DFT results

* InBi (space group P63mc): r²SCAN+rVV10 Fermi-level density of states 0.021 per eV per atom
* Ba2Hf7O16 (space group R-3): HSE06 computed smallest direct band-gap energy E$_{g}$,dir 5.93 eV, computed band gap with SOC 5.71 eV
* Ga$_{2}$Se$_{2}$Te (space group #109), -1.5% equibiaxial strain in (001): HSE06 ε$_{⊥}$ (normal to the (001) plane) 0.781 %
* CaAuP (space group #38): PET-OMAD-S (machine-learned potential) max. Γ phonon freq. (computed cell) 335.2 1/cm